First-principles data

calcium metastannate (CaSnO3) (Pnma), interstitial oxygen by r²SCAN with HSE06 band edges -> full width at half maximum of the emission band at room temperature for electron capture at charge +1 0.63 eV